Calculated properties

When the sulfur–germanium complex (S_N–Ge_Al) in AlN (aluminum nitride) is calculated with hybrid DFT (HSE06), the transition level above valence band (+2/0) is 3.88 eV, the transition level below conduction band (+2/0) is 1.72 eV, the transition level above valence band (0/-1) is 5.29 eV, the transition level below conduction band (0/-1) is 0.31 eV, the transition level above valence band (-1/-2) is 5.52 eV and the transition level below conduction band (-1/-2) is 0.08 eV. When KLi2Sb3S6 (C2/m) is calculated with r2SCAN shifted to the HSE06 gap, the theoretical onset above band gap is 0.78 eV, the onset of direct absorption at 10 per μm is 2.36 eV, the direct absorption at 589 nm is 2.3 per μm and the efficiency of an ideal solar cell 0.5 μm thick by direct absorption is 15.8 %.